{"formula": "SrHgSi", "sg": "P63/mmc", "xc": "DFT (r2SCAN)", "unit cell volume [Å³]": 157.0, "number of atoms in the cell": 6, "volume per atom [Å³]": 26.16}
{"formula": "Mg3 Se5 Te1 Zn3", "sg": "P3m1, No. 156", "xc": "SevenNet-0 (machine-learned potential)", "unit cell volume (12 atoms) [Å³]": 315.8, "volume per atom [Å³]": 26.32}